Calculated properties

When HfCo2Si2 in I4/mmm is calculated with DFT-r2SCAN, the total spin moment per formula unit is 0.00 μB.
We ran r2SCAN+rVV10 on VSnGe in No. 153 (remark: another spin order may be lower) and found that its total spin moment per formula unit is 0.95 μB.
When Th2RuHgPb2 in No. 186 is calculated with DFT-r2SCAN, the total spin moment per formula unit is 0.00 μB.
When V2MoN3 in No. 194 is calculated with DFT-PBE, the total spin moment per formula unit is 0.00 μB.
When CaMnSnO4 in No. 26 is calculated with r2SCAN+U, the total spin moment per formula unit is 0.00 μB.
We ran DFT-r2SCAN on Zr3CoAl3Ge2 in No. 189 and found that its total spin moment per formula unit is 1.54 μB.
We ran DFT-r2SCAN on Li3NpN3 in No. 221 and found that its total spin moment per formula unit is 0.00 μB.
When Li4Fe3TeO12 in No. 3 is calculated with r2SCAN+U, the total spin moment per formula unit is 0.00 μB.
When calcite-type SrCO3 is calculated with DFT-r2SCAN, the total spin moment per formula unit is 0.00 μB.
We ran r2SCAN+U on Li2WTcO6 in Pc and found that its total spin moment per formula unit is 0.00 μB.
We ran r2SCAN+U on Mg3Ni5O8 in R-3m and found that its total spin moment per formula unit is 6.00 μB.
We ran DFT-HSE06 on K2SrMnV2O8 in No. 164 (remark: another spin order may be lower) and found that its total spin moment per formula unit is 5.00 μB.